## GdAlO3 perovskite (Pnma)
r2SCAN, with HSE06's ε∞ results
static dielectric constant κ: 19.1
measured: static permittivity = 19.5 (orthorhombic, microwave frequencies)